Calculated properties

Compound & Symmetry & System & Method & Result \\
\hline
BaSr$_{6}$Zn$_{2}$ & No. 12 & - & DFT-r2SCAN & field gradient's asymmetry (Ba) 0.23; field gradient's asymmetry (Zn) 0.99 \\
Cu$_{2}$(NO$_{3}$)$_{4}$·5H$_{2}$O & No. 15 & - & r2SCAN+U+rVV10 & largest spin moment within a sphere 0.74 μB; best other order less best altermagnet -0.3 meV per magnetic atom \\
Hf$_{2}$NbB$_{6}$ & No. 191 & - & SCAN & density of states within about 0.2 eV of the Fermi level 0.197 states/eV per atom \\
RuBi$_{4}$I$_{2}$ & No. 87 & holes & HSE06 with spin–orbit coupling & Seebeck coefficient at 600 K (doping 1e+18 per cm³) 670 μV/K; Seebeck coefficient at 600 K (doping 1e+19 per cm³) 528 μV/K; Seebeck coefficient at 600 K (doping 1e+20 per cm³) 329 μV/K; Seebeck coefficient at 600 K (doping 1e+21 per cm³) 121 μV/K \\
CuMg$_{2}$AlTe$_{4}$ & No. 82 & - & DFT-HSE06 & calculated least direct gap 2.52 eV \\
Y$_{2}$Pt$_{2}$Al$_{3}$ & No. 12 & - & DFT-r2SCAN & states at the Fermi level per eV per atom of its element (Y 4d) 0.81; states at the Fermi level per eV per atom of its element (Pt 5d) 0.18; states at the Fermi level per eV per atom of its element (Al 3p) 0.37 \\
Sc$_{2}$ZrRh$_{5}$B$_{2}$ & No. 127 & - & DFT-r2SCAN & mean Bader charge (Sc) 1.67 e; mean Bader charge (Zr) 1.60 e; mean Bader charge (Rh) -0.93 e; mean Bader charge (B) -0.14 e \\
Ag$_{3}$In$_{5}$Sn & No. 8 & neutral vacant Ag site (next to 2 Ag, 6 In and 2 Sn), 27-atom cell & SCAN+rVV10 & density of states within about 0.4 eV of the Fermi level 0.388 states/eV per atom \\
zinc metavanadate (ZnV$_{2}$O$_{6}$) & No. 38 & at 4 GPa & DFT-PBEsol & lowest optical phonon at the zone centre (negative if imaginary) -49.09 cm⁻¹; mean electronic relative permittivity 4.226; long-wavelength refractive index (mean over directions) 2.056 \\
Hf2TiO6 & Pca21 & - & r2SCANh & calculated least direct gap 4.56 eV; calculated band gap with spin-orbit coupling 4.47 eV; density 8.50 g/cm³; energy above competing phases 26 meV/atom \\
Th(NO3)2(OH)2·2H2O & C2/c & - & r2SCAN+rVV10 & vibrational free energy (50 K) 161 meV/atom; vibrational free energy (100 K) 160 meV/atom; vibrational free energy (200 K) 152 meV/atom; vibrational free energy (298 K) 138 meV/atom; vibrational free energy (600 K) 70 meV/atom; vibrational free energy (1000 K) -64 meV/atom \\
L12 TiPt$_{3}$ & No. 221 & In replacing Pt, 4.17% In & OFR2 & density of states within about 0.4 eV of the Fermi level 0.927 states/eV per atom \\
HfRhCuZn(110) surface & No. 216 & 8.7 Å film & DFT-PBEsol & density of states within about 0.2 eV of the Fermi level 0.513 states/eV per atom \\
Ta$_{5}$NbRu$_{4}$ & No. 12 & - & DFT-r2SCAN & elastic constant (C44) 103 GPa; elastic constant (C55) 95.3 GPa; elastic constant (C66) 96.0 GPa; elastic constant (C15) 0.1 GPa; elastic constant (C25) -1.1 GPa; elastic constant (C35) -0.9 GPa \\
V$_{15}$Ru & No. 221 & - & DFT-r2SCAN & mean Bader charge (V) 0.12 e; mean Bader charge (Ru) -1.82 e \\
BaMoFeP$_{2}$ & No. 119 & - & DFT-r2SCAN & interband ε2 (3 eV) 9.9; interband ε2 (5 eV) 8.0 \\